Simulation summary

formula & space group & case & functional & remark & mean electron effective mass [electron masses] \\
\hline
C2N2 & Pbca & at 0.5 GPa & LDA & doubtful: the cell may not be fully relaxed & 2.38 \\
RbCrSe2 & R-3m & - & WC & - & 0.36 \\
Gd2CoZnAs2O2 & P-4m2 & - & r2SCAN & - & 0.92 \\
La2CrO2Se2 & P-1 & - & r2SCAN & - & 1.50 \\